First-principles data

1. PaTi6Sn4 (space group R-3m, rhombohedral): r2SCAN net moment 4.42 μB/formula unit
2. LaEuCoAl6 (space group F-43m, cubic): PBE net moment 0.00 μB/formula unit
3. KCaP (space group P4/nmm, tetragonal): PBE net moment 0.00 μB/formula unit
4. TlPrCdSe3 (space group Cmcm, orthorhombic): HSE06 (remark: another spin order may be lower) net moment 2.00 μB/formula unit
5. KNaSn2I6 (space group R3, rhombohedral): r2SCAN net moment 0.00 μB/formula unit
6. Nb2Se2S (space group P21/m, monoclinic): r2SCAN net moment 0.00 μB/formula unit
7. Ti2WMoCo8 (space group P3m1): optB88-vdW (remark: another spin order may be lower) net moment 5.56 μB/formula unit
8. Ba5PdAlPb (space group Fmmm, orthorhombic): r2SCAN net moment 0.00 μB/formula unit